Simulation summary

## RbCuMnTe2 (space group I-4m2), +1.2% uniaxial strain along [001]
DFT-LDA results
largest spin moment on one atom: 4.008 μB

## CrInPt2 (space group P4/mmm, tetragonal), (001) biaxial strain, ε_∥ = +2.4%, ε_⊥ = 0
DFT-LDA results
largest spin moment on one atom: 3.430 μB